rhombohedral Na3 S3 Sb1 [R3m, No. 160] / r²SCAN+rVV10 / magnetic moment 0.00 μB per formula unit
monoclinic Ag1 O6 Tl1 V2 [C2/c, No. 15] / PBE+U / magnetic moment 0.00 μB per formula unit
hexagonal C2 Cr3 Ga1 [P6<sub>3</sub>/mmc, No. 194] / r²SCAN / magnetic moment 2.30 μB per formula unit
monoclinic Cd1 Sc1 Zr8 [P2<sub>1</sub>/m, No. 11] / r²SCAN / magnetic moment 1.08 μB per formula unit